Within r2SCAN+rVV10, triclinic C10H5F3N4S in P-1 is found to have a formation energy relative to the convex hull of 296 meV per atom, an E_coh per atom of 5.18 eV per atom and a density ρ of 1.83 g/cm3.

Within r2SCAN+rVV10 shifted to the HSE06 gap, orthorhombic Rb4Ag2BiAs in Amm2 is found to have an index of refraction along a at a wavelength of 589 nm of 3.68, a refractive index n_b at 589 nm of 3.00 and a refractive index for 589 nm light polarised parallel to the c-axis of 3.83.

Within r2SCAN with HSE06 band edges, a vacant O site (Vac(O)) in orthorhombic As2O5 (Wyck. 4a, frac. coords. 0.1 0.32 0.54) is found to have a trap level E_t − E_v (+2/+1) of 2.52 eV, a trap depth E_c − E_t (+2/+1) of 1.25 eV, a trap level E_t − E_v (+1/0) of 2.56 eV, a trap depth E_c − E_t (+1/0) of 1.21 eV, a trap level E_t − E_v (0/-1) of 3.23 eV and a trap depth E_c − E_t (0/-1) of 0.54 eV.

cubic FrCaH3 in Pm-3m was studied in r²SCAN, where its √⟨u²⟩ per Cartesian component for Fr at 0 K equals 0.041 angstrom, its √⟨u²⟩ per Cartesian component for Ca at 0 K equals 0.054 angstrom and its √⟨u²⟩ per Cartesian component for H at 0 K equals 0.161 angstrom.